DFT results

Ca3Pd2Al9 (Immm, no. 71) / DFT-r2SCAN / unscreened plasma energy of free electrons 3.93 eV / least unscreened plasma energy over polarisations 3.69 eV / lowest plasmon 14.06 eV / plasmonic quality −ε1/ε2 at 633 nm 0.23 / sunlight absorbed by an opaque piece 39 % / daylight through a 10 nm film 22 %
Ru2VGa (P4/mmm) / DFT-r2SCAN / unscreened plasma energy of free electrons 4.04 eV / least unscreened plasma energy over polarisations 2.49 eV / lowest plasmon 20.21 eV / sunlight absorbed by an opaque piece 42 % / daylight through a 10 nm film 9 % / width of hyperbolic range 0.11 eV
FeCo2 (P4/mmm, no. 123) / DFT-r2SCAN / unscreened plasma energy of free electrons 7.19 eV / least unscreened plasma energy over polarisations 6.99 eV / lowest plasmon 15.75 eV / plasmonic quality −ε1/ε2 at 633 nm 0.08 / sunlight absorbed by an opaque piece 35 % / daylight through a 10 nm film 27 %
ScCu3Ga2 (P63/mmc, no. 194) / DFT-r2SCAN / unscreened plasma energy of free electrons 4.92 eV / least unscreened plasma energy over polarisations 2.89 eV / lowest plasmon 14.22 eV / plasmonic quality −ε1/ε2 at 633 nm 0.36 / sunlight absorbed by an opaque piece 35 % / daylight through a 10 nm film 23 %